DFT results

- ordered W$_{0.25}$Mo$_{0.75}$N (#12): DFT (PBE) lowest q = 0 optical phonon frequency ν$_{opt}$ (minus sign if imaginary) 60.34 cm^-1
- CaRu$_{2}$As$_{2}$ (#139): DFT (r2SCAN) volume 18 Å^3/atom
- K$_{2}$Te (#225), uniaxially strained by +1% along [001]: DFT (r2SCAN) mass density 2.482 g cm⁻³, average nearest-neighbor distance 3.550 angstrom, minimum distance from K to its nearest neighbors 3.550 angstrom, maximum first-shell bond length around potassium 3.550 angstrom, average strain perpendicular to the loading direction -0.284 %; vs experiment: unstrained K2Te (fluorite, Fm-3m): density = 2.51 g/cm³ (X-ray)
- CdZnSe2 (P-4m2), -1% uniaxial strain along [001]: DFT (PBEsol) (remark: doubtful) average strain perpendicular to the loading direction 0.383 %